DFT results

Task: estimate the r²SCAN+rVV10 with HSE06 band edges result for a hexagonal NbAu2(11-20)/stannite-type silver zinc tin sulfide (001) stack (remark: this method failed a lab check: a barrier's change between two metals on one substrate).
Answer: electron Schottky barrier 0.56 eV and hole Schottky barrier 0.76 eV

Q: What does r²SCAN+rVV10 with HSE06 band edges give for the NaCl-type potassium iodide (100)/monoclinic Y2MoO6(100) heterojunction?
A: The valence band discontinuity ΔEv (positive if higher in KI) is 0.273 eV and the conduction band discontinuity ΔEc (positive if higher in KI) is 1.65 eV.

Task: estimate the r²SCAN+U result for Y2FeO5 [Pnma].
Answer: first moment of the normalized phonon density of states 334 cm^-1, Debye temperature from the first moment of the phonon density of states 640 K, largest phonon band gap 0 cm^-1, vibrational energy at 0 K 62.0 meV atom⁻¹ and constant-volume specific heat capacity at 298 K 0.504 J/g·K

Task: estimate the r²SCAN and r²SCAN+rVV10 result for CaNb2F12 [C2].
Answer: static dielectric constant 6

Q: What does DFT-r2SCAN give for EuPdSn [Pnma]?
A: The average QTAIM atomic volume of Eu is 20.5 Å^3, the average QTAIM atomic volume of Pd is 24.8 Å^3 and the average QTAIM atomic volume of Sn is 25.8 Å^3.

Task: estimate the evGW0@PBEsol result for MgCd5S2Te4 [Cm].
Answer: calculated width of the largest electronic gap close to EF 0.995 eV and calculated gap between the highest occupied and lowest unoccupied levels 0.995 eV

Task: estimate the r²SCAN+U result for CaMg6NiO8 [P4/mmm] (temp. 600 K).
Answer: size of cubic forces relative to harmonic forces in per cent for classical thermal motion 19 and 4ph percentage of the scattering rate of heat-carrying modes 12

Task: estimate the r²SCAN shifted to the HSE06 gap result for Ho3(SeO3)4F [P63mc].
Answer: refractive index at 589 nm (E ⊥ c) 1.81 and index of refraction along c at a wavelength of 589 nm 1.80

Task: estimate the r²SCAN+U, by a search for non-collinear orders result for ZnMnO2 [I-42m].
Answer: net moment μ_net with unconstrained spin directions 0.65 μB per formula unit

Q: What does DFT-r2SCAN give for Ca2MgRhO6 [C2/m]?
A: The magnetic moment per atom is 0.0 μB per atom.

Q: What does r²SCAN+U give for Eu3Mn2AmO8 [Amm2]?
A: The dNN(Mn–O) is 1.90 Å, the dNN(Am–O) is 2.26 Å and the dNN(Eu–O) is 2.29 Å.

Task: estimate the DFT-r2SCAN result for LaYCu2Si2 [P-3m1].
Answer: dNN(Cu–Si) 2.40 Å, dNN(Y–Cu) 3.02 Å and dNN(La–Si) 3.20 Å

Q: What does DFT-r2SCAN give for Ti4AuSi4 [C2/m]?
A: The lightness (L*) is 76, the CIELAB a* is 0.00, the CIELAB b* is 7 and the C*ab is 7.

Q: What does DFT-r2SCAN give for Ba2ZnSn2 [C2/m]?
A: The formation enthalpy is -0.7 eV/atom.

Task: estimate the r²SCAN with HSE06 band edges result for the copper vacancy in anti-ReO3 Cu3N (atomic chemical potentials pinned by the products of host decomposition).
Answer: formation energy (EF = Eg/2) 0.88 eV

Q: What does DFT-PBEsol give for K2CaCl4 [C2/m] (ε_biax = -1% in the (010) plane)?
A: The softest optical mode frequency at q = 0 (negative if unstable) is 67.48 cm^-1, the average ε∞ is 2.656 and the long-wavelength index of refraction (isotropic average) is 1.630.

Q: What does DFT-PBEsol give for Y2Ir2AlGa2 [Cm]?
A: The average volume per atom is 19 Å3/atom.

Task: estimate the PBEsol with spin–orbit coupling result for La3Ta2N6 [I4/mmm].
Answer: critical temperature Tc (Coulomb pseudopotential μ* = 0.10) 8.9 K and critical temperature Tc (Coulomb pseudopotential μ* = 0.16) 5.1 K

Q: What does r²SCAN with HSE06 band edges give for a cobalt contact on gallium antimonide (001) (remark: this method failed a lab check: a barrier's change between two contacts on one III–V crystal; this method failed a lab check: a barrier's change between two nitrides or other such compounds on Si or Ge)?
A: The electron Schottky barrier is 0.33 eV and the hole Schottky barrier is 0.21 eV.

Q: What does DFT-r2SCAN give for Y3Ru2Rh [Cmmm]?
A: The wavelength of the reflectance dip is 440 nm and the R at the reflectance dip is 36 %.

Task: estimate the r²SCAN+rVV10 with HSE06 band edges result for the monoclinic gallium oxide (100)/titanium dioxide (100) [P42/mnm] heterojunction.
Answer: valence band discontinuity ΔEv (positive if higher in Ga2O3) -0.496 eV and conduction band discontinuity ΔEc (positive if higher in Ga2O3) 0.297 eV

Q: What does r²SCAN with HSE06 band edges give for the boron vacancy in LiGeBO4 [I-4] (remark: further charges may be stable)?
A: The (2-/3-) charge transition level above the VBM is 4.32 eV and the (2-/3-) charge transition level below the CBM is 2.46 eV.

Task: estimate the DFT-r2SCAN result for CuNiTe [F-43m].
Answer: unscreened Drude ħω_p 5.64 eV, lowest plasmon frequency 17.12 eV, percentage of solar radiation absorbed by an opaque slab 47 %, visible light transmittance of a 10 nm film 41 % and absorptive part ε2 of the interband dielectric function averaged from 800 to 2500 nm 7.4

Task: estimate the r²SCAN with spin–orbit coupling result for Cd2SnSiAs4 [I-4] (remark: The undoped crystal's own electrons and holes change the coefficient by 10 μV/K or more up to 10¹⁸ per cm³ at 600 K and up to 10¹⁹ at 900 K, and the second set's often at heavier doping and lower temperature too. Those values hang on the gap, and on giving electrons and holes the same relaxation time. r2SCAN usually makes a gap too narrow. HSE06 gives these bands a gap of 0.89 eV).
Answer: undoped conductivity σ divided by scattering time τ at room temperature 3.3e-05 ×10¹⁸ per Ω m s, undoped conductivity σ divided by scattering time τ at 600 K 0.019 ×10¹⁸ per Ω m s and undoped conductivity σ divided by scattering time τ at 900 K 0.20 ×10¹⁸ per Ω m s

Task: estimate the MACE-MPA-0 (machine-learned potential) result for MgCd3SeTe3 [Pm].
Answer: softest optical mode frequency at q = 0 (negative if unstable) 26.16 cm^-1

Q: What does SevenNet-l3i5 (machine-learned potential) give for GaB5P6 [P3m1] (ε_biax = +1.5% in the (10-10) plane)?
A: The strain energy is 3.891 meV atom⁻¹ and the average in-plane normal stress (+ tensile, − compressive) is 2.602 GPa.

Task: estimate the DFT-r2SCAN result for Zn2Ga4Sn [C2/m].
Answer: ρλ along the worst axis 10.8 ×10⁻¹⁶ Ω m²

Q: What does r²SCAN+rVV10 give for beta-GeSe2?
A: The calculated bandgap energy is 1.9 eV.
In experiments on it, the band gap is 2.5 eV (crystalline).

Q: What does DFT-r2SCAN give for Li6SeBr2Cl2 [C2/m]?
A: The dNN(Li–Cl) is 2.34 Å, the dNN(Li–Se) is 2.47 Å and the dNN(Li–Br) is 2.63 Å.

Task: estimate the DFT-r2SCAN result for Li2GaH5 [I41/amd].
Answer: in-plane (ab) hole effective mass 1.4 m0 and effective mass of holes in the c direction 8.7 m0

Task: estimate the mTASK result for Cs2SrGe2Se2S2 [C2/m].
Answer: effective mass of electrons 0.40 m0

Task: estimate the DFT-r2SCAN result for ZnCN2 [R-3m] (-0.8% biaxial strain in the (11-20) plane).
Answer: calculated min. direct gap 3.763 eV